Calculated properties

orthorhombic CuLaBaTeS2 (Cmcm, #63), electrons in the conduction band by HSE06 with spin–orbit coupling => Seebeck coefficient at 600 K (doping 1e+18 per cm³) -539 μV/K, Seebeck coefficient at 600 K (doping 1e+19 per cm³) -342 μV/K, Seebeck coefficient at 600 K (doping 1e+20 per cm³) -158 μV/K, Seebeck coefficient at 600 K (doping 1e+21 per cm³) -44 μV/K
tetragonal platinum(II) sulfide, p-type carriers by HSE06 with spin–orbit coupling => Seebeck coefficient at 600 K (doping 1e+18 per cm³) 622 μV/K, Seebeck coefficient at 600 K (doping 1e+19 per cm³) 427 μV/K, Seebeck coefficient at 600 K (doping 1e+20 per cm³) 252 μV/K, Seebeck coefficient at 600 K (doping 1e+21 per cm³) 128 μV/K
ZrTi2O6 (Cm), holes by HSE06 with spin–orbit coupling => Seebeck coefficient at 600 K (doping 1e+18 per cm³) 837 μV/K, Seebeck coefficient at 600 K (doping 1e+19 per cm³) 638 μV/K, Seebeck coefficient at 600 K (doping 1e+20 per cm³) 441 μV/K, Seebeck coefficient at 600 K (doping 1e+21 per cm³) 245 μV/K
ReO3-type tungsten(VI) oxide, electrons in the conduction band by HSE06 with spin–orbit coupling => Seebeck coefficient at 600 K (doping 1e+18 per cm³) -560 μV/K, Seebeck coefficient at 600 K (doping 1e+19 per cm³) -366 μV/K, Seebeck coefficient at 600 K (doping 1e+20 per cm³) -206 μV/K, Seebeck coefficient at 600 K (doping 1e+21 per cm³) -78 μV/K
trigonal Sr2BaO3 (P-3m1, #164), electrons in the conduction band by HSE06 with spin–orbit coupling => Seebeck coefficient at 600 K (doping 1e+18 per cm³) -613 μV/K, Seebeck coefficient at 600 K (doping 1e+19 per cm³) -416 μV/K, Seebeck coefficient at 600 K (doping 1e+20 per cm³) -224 μV/K, Seebeck coefficient at 600 K (doping 1e+21 per cm³) -72 μV/K
rhombohedral Bi3AsTe6 (R3m, #160), electrons in the conduction band by HSE06 with spin–orbit coupling => Seebeck coefficient at 600 K (doping 1e+19 per cm³) -78 μV/K, Seebeck coefficient at 600 K (doping 1e+20 per cm³) -90 μV/K
chalcopyrite silver gallium telluride, electrons in the conduction band by HSE06 with spin–orbit coupling => Seebeck coefficient at 600 K (doping 1e+18 per cm³) -294 μV/K, Seebeck coefficient at 600 K (doping 1e+19 per cm³) -126 μV/K, Seebeck coefficient at 600 K (doping 1e+20 per cm³) -66 μV/K
orthorhombic Ca3P4 (Fdd2, #43), p-type carriers by HSE06 with spin–orbit coupling => Seebeck coefficient at 600 K (doping 1e+18 per cm³) 722 μV/K, Seebeck coefficient at 600 K (doping 1e+19 per cm³) 524 μV/K, Seebeck coefficient at 600 K (doping 1e+20 per cm³) 326 μV/K, Seebeck coefficient at 600 K (doping 1e+21 per cm³) 132 μV/K